First-principles data

Within PBEsol+DMFT, GdFeO3-type lanthanum titanium trioxide (LaTiO3) (applied [010]–[001] shear of +6.75%) is found to have an electronic specific heat coefficient Cel/T of 11.135 mJ/(mol K²).